CuAg2Ge2Si3P6 [I-42m] was studied in r2SCAN, where its unit cell volume (Z = 4) equals 1032 Å³.
A7 Sb was studied in SCAN, where its unit cell volume (hexagonal axes, 6 atoms) equals 177.8 Å³.
orthorhombic TlAgSe [Pnma, #62] was studied in r2SCAN, where its cell volume V equals 297.2 Å³ and its number of formula units Z equals 4.
Ti2CrNiIr2Al2 [P-4m2] was studied in r2SCAN, where its unit cell volume equals 109.8 Å³, its number of formula units Z equals 1 and its volume per atom equals 13.73 Å³.
Within Stillinger-Weber (force field), CdS [Pmmn] is found to have a unit cell volume of 351.4 Å³, a number of formula units Z of 6 and a volume per atom of 29.28 Å³.
Within PBEsol, orthorhombic KTiHf2O6 [Amm2, #38] is found to have a unit-cell volume of 270.1 Å³, a number of atoms in the cell of 20 and a volume per atom of 13.50 Å³.
Within LDA, tetragonal TaNTe [P4/nmm, #129] is found to have a unit cell volume of 107.1 Å³ and a number of formula units Z of 2.
Within PBE+U, orthorhombic KNa4MnO4 [Pmn2_1, #31] is found to have a unit cell volume of 304.2 Å³ and a number of atoms in the cell of 20.